First-principles data

Y4Cu3AgSn2 in Cm by LDA (remark: doubtful: it includes the strain energy of another functional's geometry) -> enthalpy of mixing ΔH$_{mix}$ from the Cmmm end members Y$_2$Cu$_2$Sn and Y$_2$Ag$_2$Sn 7.822 meV atom⁻¹